Simulation summary

At the DFT (LDA) level, CrFe5Al2 [I4/mmm] shows a density of electronic states g(E) within roughly 0.2 eV on either side of the Fermi level of 0.986 states/eV per atom, a spin polarisation in the vicinity of the Fermi level of 33.80 % and a maximum spin magnetic moment on a single atom of 2.046 μB. At the r2SCAN+DMFT at 600 K with a fixed double counting, paramagnetic level, MgVMo3N6 [P-31m, No. 162] (double counting: fixed, bands: r2scan, kelvin: 600) shows a gap in the paramagnetic DMFT spectral function of 0.0 eV, a DMFT mass renormalization of 1.50, a γ per formula unit (DMFT) of 11.1 mJ/(mol K²), a maximum persistent local magnetic moment along one axis in the paramagnetic state (DMFT) of 0.53 μB and a largest single-axis instantaneous local moment from dynamical mean-field theory of 1.76 μB. At the DFT-r2SCAN level, Sc4AsSeS2 [P2/m, No. 10] shows an imaginary dielectric function ε2 (interband only) at 3 eV of 4.6 and an imaginary dielectric function ε2 (interband only) at 5 eV of 7.2. According to DFT-r2SCAN, CaW2O6 [Pmn2_1, No. 31] has a DOS at EF with SOC of 0.24 per eV per atom and an E_coh with spin-orbit coupling of 6.35 eV atom⁻¹.